First-principles data

r2SCAN+D3(BJ) run on K2PCl5 [I4mm] finished: unit cell volume (Z = 2) = 434.0 Å³
PET-OMAD-S (machine-learned potential) run on tetragonal magnesium tantalum oxide MgTa2O6 [P42/mnm] finished: unit cell volume (18 atoms) = 205.0 Å³
PBEsol run on monoclinic cesium europium gallium hydride CsEuGa4H4 [P2/m] finished: unit cell volume (10 atoms) = 169.9 Å³, volume per atom = 16.99 Å³
r2SCAN run on rhombohedral sodium palladium oxide Na2PdO2 [R-3m] finished: unit cell volume (hexagonal axes) = 243.0 Å³, number of formula units Z = 3